When Cu2GeS2Se (No. 44) is calculated with DFT (r2SCAN), the volume-specific absorption cross-section σ_abs/V of a small sphere in H₂O (400–700 nm) is 8.5 μm²/μm³ and the volume-specific absorption cross-section σ_abs/V of a small sphere in H₂O (700–1350 nm) is 3.3 μm²/μm³.
When the fcc Pt(110)/double perovskite Ca3WO6(010) interface is calculated with r2SCAN+rVV10, the shortest film–substrate distance is 2.00 Å and the interface dipole potential step ΔV is 1.03 eV.
When MgPt2In (P4/mmm) is calculated with DFT (r2SCAN) (remark: without LO-TO splitting), the maximum zone-center phonon frequency (no LO-TO splitting) is 320 cm⁻¹.
When hole carriers in PX-phase O3PbTi is calculated with r2SCAN + spin-orbit coupling, the Seebeck coefficient S at T = 300 K and doping concentration 1e+18 cm⁻³ is 534 μV/K, the Seebeck coefficient S at T = 300 K and doping concentration 1e+19 cm⁻³ is 338 μV/K, the Seebeck coefficient S at T = 300 K and doping concentration 1e+20 cm⁻³ is 167 μV/K and the Seebeck coefficient S at T = 300 K and doping concentration 1e+21 cm⁻³ is 104 μV/K.